formula  symmetry  method  remark  magnetic moment [μB/formula unit]
tetragonal GaSi$_2$V  P4$_2$/mnm  r²SCAN  -  0.00
Mn3ReO6  P21/c  r2SCAN+U  -  0.00
tetragonal FeHf$_2$Si$_2$  P4/mbm  r²SCAN  -  0.00
tetragonal Mo$_2$O$_5$Sr$_2$  I4/mmm  r²SCAN  -  0.00
tetragonal AsCrO$_6$Sn  P4$_2$nm  r2SCAN+U  -  0.00
Tb2PdO4  P21/c  r²SCAN  4f moments left out  0.00
rhombohedral AlGa$_3$Pt$_4$  R3  r²SCAN  -  0.00
orthorhombic BaNi$_3$Ta$_5$  Pbcm  r²SCAN  -  0.00
triclinic C$_{32}$H$_{28}$Co$_3$N$_6$O$_{10}$  P$\bar{1}$  r2SCAN+rVV10  -  3.00
monoclinic FeO$_6$V$_2$  C2/m  PBEsol  other calculations of this phase find no net moment  4.00
cubic HfO$_3$Ra  Pm$\bar{3}$m  PBEsol  -  0.00
Bi2ThSe5  P-3m1  r2SCAN+rVV10  -  0.00
tetragonal Ca$_{15}$O$_{32}$Rh  I4/mmm  r²SCAN  -  0.00
orthorhombic Ba$_2$BiFeS$_5$  Pnma  r2SCAN+D3  in its own antiferromagnetic order  0.00
monoclinic Ca$_4$NiO$_5$  P2$_1$/m  r2SCAN+U  the magnetic order is undecided  2.0
hexagonal Co$_8$Cu$_3$Ni$_3$  P$\bar{6}$m2  r²SCAN  the magnetic order is undecided  0.00
trigonal AsB$_3$Se$_6$  P31m  r²SCAN  -  0.00
trigonal ILaNi  P$\bar{3}$m1  r2SCAN+rVV10  -  0.00
tetragonal La$_5$SbTe$_4$  I4/mmm  r2SCAN+rVV10  -  0.00
trigonal Hf$_7$N$_{14}$Zn$_6$  P3  r²SCAN  -  0.00
alpha-SnS  Pnma  r²SCAN  -  0.00
CoGe4As2  P-3m1  r²SCAN  -  0.00
hexagonal Fe$_6$Ge$_6$Mn  P6/mmm  N12  -  13.34
rhombohedral Ca$_2$InRh$_3$  R$\bar{3}$m  r²SCAN  -  0.00
trigonal AgPo$_2$Sc  P$\bar{3}$m1  r2SCAN+rVV10  -  0.00
LuMgHf2N4  Imma  r²SCAN  -  0.00
orthorhombic GeO$_4$V  Pmmn  LDA+U  another spin order may be lower  1.00
triclinic H$_2$NNdO$_5$  P$\bar{1}$  r2SCAN+rVV10  4f moments left out  0.00
Mo5Ge3  P63/mcm  PBE+D3  -  0.00
orthorhombic Mn$_2$Ni$_5$Pt  Pmmm  PBEsol  another spin order may be lower  9.02
tetragonal BaFeNiO$_5$Y  P4mm  PBEsol  doubtful; another spin order may be lower  2.86
orthorhombic Ge$_2$S$_6$Si  Fdd2  r2SCAN+rVV10  -  0.00